Crystal, Space group, Theory, Result
chalcopyrite MgSiP2, I-42d, r2SCAN shifted to the HSE06 gap, "theoretical offset of the absorption onset above the band gap 0.84 eV; E_onset (direct absorption, α = 10/μm) 3.49 eV; α_dir(589 nm) 0.00 per μm; maximum theoretical PV efficiency for a 0.5-micrometer-thick absorber (direct absorption only) 4.8 %"
Cs7O2Br3, "I4/mmm, tetragonal", r2SCAN+rVV10 shifted to the HSE06 gap, "theoretical offset of the absorption onset above the band gap 1.41 eV; E_onset (direct absorption, α = 10/μm) 5.62 eV; α_dir(589 nm) 0.15 per μm; maximum theoretical PV efficiency for a 0.5-micrometer-thick absorber (direct absorption only) 7.5 %"
Rb2PdSe2, Immm, r2SCAN+rVV10 shifted to the HSE06 gap, "theoretical offset of the absorption onset above the band gap 0.69 eV; E_onset (direct absorption, α = 10/μm) 2.85 eV; α_dir(589 nm) 0.00 per μm; maximum theoretical PV efficiency for a 0.5-micrometer-thick absorber (direct absorption only) 7.8 %"
RbK2OsO4, "I-4m2, tetragonal", r2SCAN shifted to the HSE06 gap, "theoretical offset of the absorption onset above the band gap 1.03 eV; E_onset (direct absorption, α = 10/μm) 4.59 eV; α_dir(589 nm) 0.080 per μm; maximum theoretical PV efficiency for a 0.5-micrometer-thick absorber (direct absorption only) 2.5 %"
LiHfSbS4, Imma, r2SCAN shifted to the HSE06 gap, "theoretical offset of the absorption onset above the band gap 0.82 eV; E_onset (direct absorption, α = 10/μm) 2.28 eV; α_dir(589 nm) 2.4 per μm; maximum theoretical PV efficiency for a 0.5-micrometer-thick absorber (direct absorption only) 13.4 %"
SRO, "P21/m, monoclinic", r2SCAN shifted to the HSE06 gap, "theoretical offset of the absorption onset above the band gap 0.21 eV; E_onset (direct absorption, α = 10/μm) 2.85 eV; α_dir(589 nm) 0.00 per μm; maximum theoretical PV efficiency for a 0.5-micrometer-thick absorber (direct absorption only) 8.4 %"
C14H14N4O7, "P21, monoclinic", r2SCAN+rVV10 shifted to the HSE06 gap, "theoretical offset of the absorption onset above the band gap 0.01 eV; E_onset (direct absorption, α = 10/μm) 2.87 eV; α_dir(589 nm) 0.00 per μm; maximum theoretical PV efficiency for a 0.5-micrometer-thick absorber (direct absorption only) 9.5 %"
TlCu2TcCl8, "P-1, triclinic", r2SCAN+rVV10 shifted to the HSE06 gap, "theoretical offset of the absorption onset above the band gap 0.01 eV; E_onset (direct absorption, α = 10/μm) 1.05 eV; α_dir(589 nm) 2.9 per μm; maximum theoretical PV efficiency for a 0.5-micrometer-thick absorber (direct absorption only) 29.7 %"
ZnRhF6, R-3, r2SCAN shifted to the HSE06 gap, "theoretical offset of the absorption onset above the band gap 0.04 eV; E_onset (direct absorption, α = 10/μm) 2.33 eV; α_dir(589 nm) 0.00 per μm; maximum theoretical PV efficiency for a 0.5-micrometer-thick absorber (direct absorption only) 10.2 %"
Rb2TaBr4F2, C2/m, r2SCAN+rVV10 shifted to the HSE06 gap, "theoretical offset of the absorption onset above the band gap 0.24 eV; E_onset (direct absorption, α = 10/μm) 2.82 eV; α_dir(589 nm) 0.00 per μm; maximum theoretical PV efficiency for a 0.5-micrometer-thick absorber (direct absorption only) 3.8 %"
PbRhH2F8, C2/m, r2SCAN+rVV10 shifted to the HSE06 gap, "theoretical offset of the absorption onset above the band gap 0.02 eV; E_onset (direct absorption, α = 10/μm) 1.96 eV; α_dir(589 nm) 9.0 per μm; maximum theoretical PV efficiency for a 0.5-micrometer-thick absorber (direct absorption only) 16.4 %"
C4H2N3S2, "P-1, triclinic", r2SCAN+rVV10 shifted to the HSE06 gap, "theoretical offset of the absorption onset above the band gap 0.15 eV; E_onset (direct absorption, α = 10/μm) 1.12 eV; maximum theoretical PV efficiency for a 0.5-micrometer-thick absorber (direct absorption only) 25.0 %"
Cs3Sn2I2Br5, "I4/mmm, tetragonal", r2SCAN+rVV10 shifted to the HSE06 gap, "theoretical offset of the absorption onset above the band gap 0.00 eV; E_onset (direct absorption, α = 10/μm) 2.07 eV; α_dir(589 nm) 11 per μm; maximum theoretical PV efficiency for a 0.5-micrometer-thick absorber (direct absorption only) 33.2 %"
Tl2UGeS4, "P2/m, monoclinic", r2SCAN+rVV10 shifted to the HSE06 gap, "theoretical offset of the absorption onset above the band gap 0.78 eV; E_onset (direct absorption, α = 10/μm) 2.62 eV; α_dir(589 nm) 0.28 per μm; maximum theoretical PV efficiency for a 0.5-micrometer-thick absorber (direct absorption only) 11.7 %"
BaSrTe4, "P4/nbm, tetragonal", r2SCAN+rVV10 shifted to the HSE06 gap, "theoretical offset of the absorption onset above the band gap 0.97 eV; E_onset (direct absorption, α = 10/μm) 2.23 eV; α_dir(589 nm) 4.6 per μm; maximum theoretical PV efficiency for a 0.5-micrometer-thick absorber (direct absorption only) 9.7 %"
CsNaNbF6, "P-31c, trigonal", r2SCAN shifted to the HSE06 gap, "theoretical offset of the absorption onset above the band gap 5.54 eV; E_onset (direct absorption, α = 10/μm) 8.32 eV; α_dir(589 nm) 0.00 per μm; maximum theoretical PV efficiency for a 0.5-micrometer-thick absorber (direct absorption only) 0.5 %"
BiGaTe, "Pm, monoclinic", r2SCAN shifted to the HSE06 gap + SOC, "theoretical offset of the absorption onset above the band gap 0.17 eV; E_onset (direct absorption, α = 10/μm) 1.69 eV; α_dir(589 nm) 20 per μm; maximum theoretical PV efficiency for a 0.5-micrometer-thick absorber (direct absorption only) 21.2 %"
LuPSe4, "P-1, triclinic", r2SCAN+rVV10 shifted to the HSE06 gap, "theoretical offset of the absorption onset above the band gap 0.45 eV; E_onset (direct absorption, α = 10/μm) 3.19 eV; α_dir(589 nm) 0.64 per μm; maximum theoretical PV efficiency for a 0.5-micrometer-thick absorber (direct absorption only) 15.0 %"
Sr3CaBi2, "Ibam, orthorhombic", r2SCAN+rVV10 shifted to the HSE06 gap, "theoretical offset of the absorption onset above the band gap 0.61 eV; E_onset (direct absorption, α = 10/μm) 0.90 eV; α_dir(589 nm) 23 per μm; maximum theoretical PV efficiency for a 0.5-micrometer-thick absorber (direct absorption only) 1.9 %"
MgMn4O8, Pc, r2SCAN+U shifted to the HSE06 gap, "theoretical offset of the absorption onset above the band gap 0.48 eV; E_onset (direct absorption, α = 10/μm) 4.15 eV; α_dir(589 nm) 0.00 per μm; maximum theoretical PV efficiency for a 0.5-micrometer-thick absorber (direct absorption only) 10.1 %"
vanadium(III) oxyfluoride, "Ama2, orthorhombic", r2SCAN+U shifted to the HSE06 gap, "theoretical offset of the absorption onset above the band gap 0.00 eV; E_onset (direct absorption, α = 10/μm) 2.41 eV; α_dir(589 nm) 0.00 per μm; maximum theoretical PV efficiency for a 0.5-micrometer-thick absorber (direct absorption only) 19.5 %"
AgIn5S8, "C2, monoclinic", r2SCAN+rVV10 shifted to the HSE06 gap, "theoretical offset of the absorption onset above the band gap 0.18 eV; E_onset (direct absorption, α = 10/μm) 3.21 eV; α_dir(589 nm) 2.4 per μm; maximum theoretical PV efficiency for a 0.5-micrometer-thick absorber (direct absorption only) 24.2 %"
AuInO2, R-3m, r2SCAN shifted to the HSE06 gap, "theoretical offset of the absorption onset above the band gap 2.25 eV; E_onset (direct absorption, α = 10/μm) 4.20 eV; α_dir(589 nm) 0.00 per μm; maximum theoretical PV efficiency for a 0.5-micrometer-thick absorber (direct absorption only) 1.4 %"
Cs2CdNp2Se6, "C2/m, monoclinic", r2SCAN+rVV10 shifted to the HSE06 gap, "theoretical offset of the absorption onset above the band gap 0.23 eV; E_onset (direct absorption, α = 10/μm) 2.66 eV; α_dir(589 nm) 0.00 per μm; maximum theoretical PV efficiency for a 0.5-micrometer-thick absorber (direct absorption only) 12.6 %"
LiSr3IrO6, C2/c, r2SCAN shifted to the HSE06 gap, "theoretical offset of the absorption onset above the band gap 0.02 eV; E_onset (direct absorption, α = 10/μm) 1.64 eV; maximum theoretical PV efficiency for a 0.5-micrometer-thick absorber (direct absorption only) 26.6 %"
Cs2TcIBr5, "I4mm, tetragonal", r2SCAN+rVV10 shifted to the HSE06 gap, "theoretical offset of the absorption onset above the band gap 0.18 eV; E_onset (direct absorption, α = 10/μm) 2.74 eV; α_dir(589 nm) 0.00 per μm; maximum theoretical PV efficiency for a 0.5-micrometer-thick absorber (direct absorption only) 10.7 %"
RbSnBr2Cl, I4/mcm, r2SCAN shifted to the HSE06 gap + SOC, "theoretical offset of the absorption onset above the band gap 0.14 eV; E_onset (direct absorption, α = 10/μm) 2.21 eV; α_dir(589 nm) 5.8 per μm; maximum theoretical PV efficiency for a 0.5-micrometer-thick absorber (direct absorption only) 27.6 %"
AsSe2, C2/m, r2SCAN+rVV10 shifted to the HSE06 gap, "theoretical offset of the absorption onset above the band gap 0.47 eV; E_onset (direct absorption, α = 10/μm) 1.83 eV; α_dir(589 nm) 15 per μm; maximum theoretical PV efficiency for a 0.5-micrometer-thick absorber (direct absorption only) 19.2 %"
InGa2PaBr8, "P2/m, monoclinic", r2SCAN+rVV10 shifted to the HSE06 gap, "theoretical offset of the absorption onset above the band gap 0.22 eV; E_onset (direct absorption, α = 10/μm) 2.12 eV; α_dir(589 nm) 8.3 per μm; maximum theoretical PV efficiency for a 0.5-micrometer-thick absorber (direct absorption only) 21.7 %"
LiNiGeO4, "Imma, orthorhombic", r2SCAN+U shifted to the HSE06 gap, "theoretical offset of the absorption onset above the band gap 0.40 eV; E_onset (direct absorption, α = 10/μm) 2.46 eV; α_dir(589 nm) 0.00 per μm; maximum theoretical PV efficiency for a 0.5-micrometer-thick absorber (direct absorption only) 11.1 %"
AcZn3N3, "P63/m, hexagonal", r2SCAN shifted to the HSE06 gap, "theoretical offset of the absorption onset above the band gap 0.05 eV; E_onset (direct absorption, α = 10/μm) 3.40 eV; α_dir(589 nm) 2.0 per μm; maximum theoretical PV efficiency for a 0.5-micrometer-thick absorber (direct absorption only) 26.7 %"
CaCrO3, P-1, r2SCAN+U shifted to the HSE06 gap, "theoretical offset of the absorption onset above the band gap 0.06 eV; E_onset (direct absorption, α = 10/μm) 2.47 eV; α_dir(589 nm) 0.00 per μm; maximum theoretical PV efficiency for a 0.5-micrometer-thick absorber (direct absorption only) 13.9 %"